B1 Br2 O3 Rb1 Zn2 (space group R32) by r2SCAN (remark: doubtful: two programs disagree under PBEsol) → optical anisotropy Δn (ne − no) 0.036